First-principles data

With r2SCAN+U, we obtain for LaWO4 (P2/c) a unit cell volume of 164.6 Å³ and a number of formula units Z of 2.

Calculations on CoBe7 (Fm-3m) with r²SCAN yield a unit cell volume of 262.7 Å³ and a number of formula units Z of 4.

Calculations on Ba3Mg2Cu2Bi4 (P-3m1) with WC yield a unit-cell volume (11 atoms) of 342.5 Å³ and a volume per atom of 31.13 Å³.

With GGA-PBE, we obtain for CrFeZnIn (P4mm) a cell volume (4 atoms) of 61.36 Å³ and a volume per atom of 15.34 Å³.